We ran HSE06+D3(BJ) on V_Mo (q = 0) (site 1 of 2) in NbMo2ReS8 (#25) (relative to the pure elements, supercell of 24 atoms) (remark: doubtful: it includes the strain energy of another functional's geometry) and found that its formation enthalpy is 6.57 eV. When Ni_Pd (q = 0) in RhPdNiAl (#216) (relative to the pure elements, supercell of 32 atoms) is calculated with r²SCAN+rVV10 (remark: doubtful: it includes the strain energy of another functional's geometry), the formation enthalpy is 0.34 eV. We ran r²SCAN on Hf_Ni (q = 0) in Hf2RhNiCu2Al2 (#115) (relative to the pure elements, supercell of 32 atoms) and found that its formation enthalpy is 3.56 eV. When a neutral Ca vacancy in Ca3In2Si3O12 (Ia-3d) (Ca-rich) is calculated with r²SCAN, the formation enthalpy is 10.70 eV. When P_i (q = 0) in Ba3Cu4P4 (#164) (relative to the pure elements, supercell of 33 atoms) is calculated with PBEsol, the formation enthalpy is 0.02 eV. When V_Ti (q = 0) (site 2 of 3) in Ti4Mo3Al9 (#123) (relative to the pure elements, supercell of 32 atoms) is calculated with r²SCAN, the formation enthalpy is 1.83 eV. We ran HSE06 on V_Ir (q = 0) (site 3 of 3) in La4Ir3Cu (#25) (relative to the pure elements, supercell of 32 atoms) (remark: doubtful: it includes the strain energy of another functional's geometry) and found that its formation enthalpy is 1.31 eV. When V_N (q = 0) in Hf8Zr13Nb6N27 (#225) (in the nitrogen-rich limit) is calculated with r²SCAN, the formation enthalpy is 0.24 eV. When a neutral Ge vacancy in Ag2HgGeS4 (Pc) (Ge-rich) is calculated with r²SCAN, the formation enthalpy is 3.34 eV. We ran r²SCAN+rVV10 on V_Si (q = 0) (4-fold site) in SnGe2Si3N8 (#44) (relative to the pure elements, supercell of 28 atoms) (remark: doubtful: it includes the strain energy of another functional's geometry) and found that its formation enthalpy is 8.52 eV. We ran HSE06 on V_Ge (q = 0) (next to 3 Ge and 1 Si) in Ge2Si (#164) (Ge-rich limit, 24-atom supercell) (remark: doubtful: it includes the strain energy of another functional's geometry) and found that its formation enthalpy is 3.05 eV. We ran PBEsol on Li_i (q = 0) in MgZn3Si2O8 (#5) (relative to the pure elements, supercell of 28 atoms) and found that its formation enthalpy is 0.91 eV.